compound  space group  method  remark  result
SrIn4Ge3  #123  DFT-LDA  -  unit cell volume (Z = 1) 197.1 Å³
MgZnO2  Pmn21  MACE-MPA-0 (machine-learned potential)  -  volume of the unit cell (8 atoms) 98.05 Å³
CeZnGe  P63/mmc  HSE06 hybrid DFT  doubtful  volume of the conventional unit cell 135.4 Å³; number of formula units Z 2
Zr36Cd18N19  #38  r2SCAN meta-GGA  -  volume of the conventional unit cell (146 atoms) 2457 Å³